## rhombohedral Fe-Co-Ni compound Fe5CoNi (space group R3m)
MEAM (force field) results
unit cell volume (hexagonal axes, Z = 3): 243.0 Å³
volume per atom: 11.57 Å³

## BaAgCuGeSe4 (space group I-4)
r2SCAN results
unit cell volume: 411.7 Å³
number of formula units Z: 2

## InGaAl2O6 (space group R3)
SevenNet-l3i5 (machine-learned potential) results
unit cell volume (hexagonal axes): 303.0 Å³
number of formula units Z: 3
volume per atom: 10.10 Å³

## trigonal AlGeO3 (space group P-31m)
rSCAN results
unit cell volume (Z = 2): 116.9 Å³

## Li2CdSiSe4 (space group I-4)
PBE+D4 results
unit cell volume: 382.5 Å³
number of formula units Z: 2

## monoclinic Co-Ag-Al compound Co2AgAl2 (space group C2/m)
HSEsol results
remark: doubtful
unit cell volume (Z = 2): 137.8 Å³
volume per atom: 13.78 Å³

## La3Ir2O (space group C2/c)
r2SCAN results
unit cell volume: 570.7 Å³
number of formula units Z: 4

## rhombohedral LaFeO3 (space group R-3c)
r2SCAN results
unit cell volume (hexagonal axes, Z = 6): 365.3 Å³
volume per atom: 12.18 Å³